Co2Cu2NiAg in Cm, superlattice, 2/2 stacking by PET-OMat-S (machine-learned potential) → volume 12 Å³/atom
V3Te2 in I4/mmm by r2SCAN+rVV10 → volume 20 Å³/atom
Ho5Os4Ge10 in P4/mbm by r2SCAN meta-GGA → volume 19 Å³/atom
Ba3Ag3Al8 in Immm by r2SCAN meta-GGA → volume 25 Å³/atom